First-principles data

Calculations on free carriers (electrons) in Hf₂ZrNiPd₃As₄ (Pm) with r2SCAN+SOC (remark: The undoped crystal's own electrons and holes change the coefficient by 10 μV/K or more up to 10²¹ per cm³ at 300 K, up to 10²¹ at 600 K and up to 10²¹ at 900 K, and the second set's often at heavier doping and lower temperature too. Those values hang on the overlap, and on giving electrons and holes the same relaxation time. r2SCAN can close a real gap. HSE06 gives these bands no gap) yield a highest power factor normalised by the relaxation time at room temperature of 1.4 ×10¹⁰ W/(m K² s), a highest power factor normalised by the relaxation time at 600 K of 4.9 ×10¹⁰ W/(m K² s) and a highest power factor normalised by the relaxation time at 900 K of 5.5 ×10¹⁰ W/(m K² s). With r2SCAN, we obtain for Ag₇TeSe₃ (Cm) a n(Se 4p) per atom summed over filled states of 4.9 and a Se 4p-band center vs. EF (occupied states) of -2.92 eV.